Computed values

Formula; Symmetry; Method; Distance to the convex hull [meV per atom]; Cohesion energy [eV atom⁻¹]; Total DOS at the Fermi energy [per eV per atom]; Unrenormalised electronic heat capacity coefficient [mJ/(mol K²)]; Mass density [g cm⁻³]
Sc2Y3; C2/c; DFT (r2SCAN); 39; 4.04; 0.94; 11.10; 3.93